With r2SCAN+rVV10, we obtain for Sr4Mg2Sb3As (Cm) (remark: doubtful: it includes the strain energy of another functional's geometry) an energy relative to the composition-weighted average of Sr2MgSb2 and Sr2MgAs2 in their Cmc21 forms of 5.221 meV atom⁻¹.